DFT results

Ta2Co3Si (space group R-3m)
functional: DFT (r2SCAN)
remark: the magnetic order is undecided
largest atomic moment: 0.25 μB
magnetisation: 0.18 T
size of the spin polarisation at Fermi level: 16 %